First-principles data

PBEsol predicts that Sn3PbTe3Se (space group Amm2, #38) (remark: doubtful: the cell and its end members may not have kept one structure) has an alloy formation enthalpy from the Cmmm parent compounds PbSn3Te4 and PbSn3Se4 of 8.126 meV/atom.